We ran PBEsol+DMFT on VAu [R-3m] and found that its electronic heat capacity coefficient is 11.306 mJ/(mol K²).